First-principles data

compound & space group & system & method & mean isomer shift against InSb [mm/s] \\
\hline
tetragonal Ca$_2$Pd$_4$GaSb$_3$ & #115 & 121Sb Mössbauer spectrum & r2SCAN & 1.39 \\
monoclinic Y$_4$Sb$_2$AsS & #10 & 121Sb Mössbauer spectrum & r2SCAN+rVV10 & 1.58 \\
BaAg2Sb2 & P4/nmm & 121Sb Mössbauer spectrum & r2SCAN+rVV10 & -0.31 \\
monoclinic BaSr$_2$In$_2$Sb$_4$ & #12 & 121Sb Mössbauer spectrum & r2SCAN+rVV10 & 0.00 \\
Cs2SbCl6 & I41/amd & 121Sb Mössbauer spectrum & r2SCAN+rVV10 & -3.67 \\
FeRhSb4 & P-1 & 121Sb Mössbauer spectrum & r2SCAN & -0.45 \\
BaPd3Sb2 & C2/m & 121Sb Mössbauer spectrum & r2SCAN & 0.88 \\
Ba3CuSb2O9 & Cc & 121Sb Mössbauer spectrum & r2SCAN & 7.44 \\
Ni₂TbSb₂ & P4/nmm, No. 129 & 121Sb nuclear gamma resonance (NGR) spectrum & r2SCAN & 1.41 \\
triclinic CuSb$_6$O$_8$(SO$_4$)$_2$ & #2 & 121Sb Mössbauer spectrum & r2SCAN+rVV10 & -5.43 \\
monoclinic CoIrSb$_6$ & #12 & 121Sb Mössbauer spectrum & r2SCAN & -0.35 \\
Ca4La2Sb3O2 & I4/mmm & 121Sb Mössbauer spectrum & r2SCAN+rVV10 & 1.71 \\
orthorhombic Y$_7$C$_2$Sb$_3$ & #65 & 121Sb Mössbauer spectrum & r2SCAN & 1.44 \\